IrTe2 contact to 1L-ZrSe2 | r2SCAN+rVV10 | unrelaxed work of adhesion: 0.307 J/m² | vertical distance between the monolayer and the surface: 3.289 Å | work function Φ of the contact: 5.122 eV | vacuum-level shift ΔE_vac upon sheet adsorption: 0.070 eV
monolayer WSe2 on Ga(010) | r2SCAN+rVV10 | unrelaxed work of adhesion: 0.418 J/m² | vertical distance between the monolayer and the surface: 3.00 Å | work function Φ of the contact: 4.72 eV
Ir(110) contact to 1L-SnS | r2SCAN+rVV10 (remark: the sheet didn't stay whole) | unrelaxed work of adhesion: 3.705 J/m² | vertical distance between the monolayer and the surface: 1.727 Å | work function Φ of the contact: 4.943 eV | vacuum-level shift ΔE_vac upon sheet adsorption: -1.012 eV
Ti3C2Cl2 contact to 1L-GaSe | r2SCAN+rVV10 | unrelaxed work of adhesion: 0.225 J/m² | vertical distance between the monolayer and the surface: 3.457 Å | work function Φ of the contact: 4.527 eV | vacuum-level shift ΔE_vac upon sheet adsorption: 0.053 eV
Rh(110) contact to 1L-MoSe2 | r2SCAN+rVV10 | unrelaxed work of adhesion: 1.51 J/m² | vertical distance between the monolayer and the surface: 2.25 Å | work function Φ of the contact: 4.54 eV
Sc(0001) contact to 1L-phosphorene | r2SCAN+rVV10 (remark: the sheet didn't stay whole) | unrelaxed work of adhesion: 3.67 J/m² | vertical distance between the monolayer and the surface: 1.98 Å | work function Φ of the contact: 3.70 eV | vacuum-level shift ΔE_vac upon sheet adsorption: 0.922 eV